r2SCAN+rVV10 run on TaPt2Se3 (P21/m) finished: volume = 21.5 Å³/atom
DFT-r2SCAN run on Ba2Ca3N6Si2 (C2/m) finished: volume = 16.3 Å³/atom
HISS run on ordered Zr2.5Ti0.5Sn (I4/mmm) finished: volume = 21.6 Å³/atom
DFT-r2SCAN run on FeIn4Mn4Ni4Ru3 (P-43m) finished: volume = 14.4 Å³/atom
DFT-r2SCAN run on PTeZr (Immm) finished: volume = 23.4 Å³/atom
DFT-r2SCAN run on La3Ni26 (P-3m1) finished: volume = 12.9 Å³/atom
r2SCAN+rVV10 run on CuInS4Sn (Imma) finished: volume = 20.5 Å³/atom
DFT-r2SCAN run on La6O12Os (R-3) finished: volume = 16.0 Å³/atom
DFT-r2SCAN run on LaIrAl (Pnma) finished: volume = 20.9 Å³/atom
DFT-r2SCAN run on Mg2Zr (C2/m) finished: volume = 22.3 Å³/atom
DFT-r2SCAN run on AgPt9Zr2 (P4/mmm) finished: volume = 16.1 Å³/atom
DFT-HSE06 run on Ca2SiTeZn (R3m), spin-restricted finished: volume = 25.8 Å³/atom
DFT-r2SCAN run on o-zirconium ruthenium phosphide finished: volume = 15.3 Å³/atom
HSE06+D3 run on ordered In0.5Al0.5Sb (I-42d) finished: volume = 30.6 Å³/atom
PET-OMAD-S (machine-learned potential) run on scheelite-type barium tungstate, uniaxial strain ε = -3.6% along [001] finished: volume = 16.3 Å³/atom
r2SCAN+D3(BJ)-ATM run on C10H12Cl2AgN4O2 (P-1), at a pressure of 6 GPa finished: volume = 8.5 Å³/atom